Simulation summary

C8H4KNO2 [P21/c]; r2SCAN+rVV10; theoretical band gap: 3.01 eV
La4Al2O [I4/mmm]; MACE-MPA-0 (machine-learned potential); G_VRH: 23.91 GPa; Young's modulus E in the Hill approximation: 61.93 GPa; elastic tensor component C11: 103.1 GPa; elastic tensor component C12: 37.32 GPa; elastic tensor component C13: 30.98 GPa; elastic tensor component C33: 63.48 GPa